First-principles data

We ran r2SCAN+rVV10 on Pm-3m TiRu(111) on P-3m1 AgScSe2(10-10) and found that its shortest distance across is 2.55 Å and its interface dipole is -1.14 eV. We ran r2SCAN+rVV10 on P6/mmm NbB₂ (11-20) grown on I4mm BaSrTi₂O₆ (110) [perovskite (100)] and found that its shortest distance across is 1.99 Å and its interface dipole is 0.61 eV. We ran r2SCAN+rVV10 on I4/m Zr5Te4(100) on F-43m ThNiSn(110) and found that its shortest distance across is 2.51 Å and its interface dipole is 0.112 eV. We ran r2SCAN+rVV10 on Pm-3n Mo₃Ga (110) grown on Amm2 BaTiO₃ (010) and found that its shortest distance across is 1.90 Å and its interface dipole is 0.0994 eV.